Mo3Cr (Fm-3m, no. 225) by r²SCAN => unit cell volume (16 atoms) 236.2 Å³, volume per atom 14.76 Å³
ordered W0.5Mo0.5O3 (Pm, no. 6) by rVV10 => unit cell volume 102.9 Å³, number of atoms in the cell 8, volume per atom 12.87 Å³
Ni3GeTe2 (P63/mmc, no. 194) by r²SCAN+D3(BJ) => unit cell volume (Z = 2) 214.7 Å³
ZnAlON (Pca21, no. 29) by r²SCAN => unit cell volume 176.2 Å³, number of formula units Z 4
La2Co2S5 (Pbam) by r²SCAN+rVV10 => unit cell volume 377.8 Å³, number of formula units Z 2
ordered Sc0.25Ga0.25Al0.5N (Cm, no. 8) by PET-OMat-S (machine-learned potential) => unit cell volume (16 atoms) 190.4 Å³
HfZrTi3N5 (Imm2) by PET-OMat-S (machine-learned potential) => unit cell volume 212.3 Å³, number of formula units Z 2
RbFeSe2 (I-4m2, no. 119) by r²SCAN => unit cell volume (Z = 2) 218.7 Å³
MnSnPb (Ima2, no. 46) by PBEsol => unit cell volume (12 atoms) 245.1 Å³
Hf2PdIn (P4/mmm) by HSE06 => unit cell volume 79.14 Å³, number of atoms in the cell 4
Rb3Na2Os2O11 (P1) by r²SCAN => unit cell volume 311.4 Å³, number of formula units Z 1
TaWN (P31m, no. 157) by r²SCAN+D3(BJ)-ATM => unit cell volume (9 atoms) 114.4 Å³
AlTaPt2 (Pmm2, no. 25) by PET-OMAD-S (machine-learned potential) => unit cell volume (4 atoms) 61.59 Å³, volume per atom 15.40 Å³
WSiO5 (P4/n, no. 85) by r²SCAN+U => unit cell volume 167.4 Å³, number of formula units Z 2
TiSe2 (R-3m) by r²SCAN+rVV10 => unit cell volume (hexagonal axes, 18 atoms) 403.5 Å³
Ag3NbS3Se (R3m, no. 160) by r²SCAN => unit cell volume (hexagonal axes) 673.5 Å³, number of formula units Z 3